Rb₂Bi₂O₅ (P4/mmm) was studied in r2SCAN+rVV10, where its unit cell volume equals 161.6 Å³, its number of formula units Z equals 1 and its volume per atom equals 17.96 Å³. Within r²SCAN, sodium nitrite (NaNO₂) (Imm2) is found to have a volume of the conventional unit cell (Z = 2) of 102.3 Å³.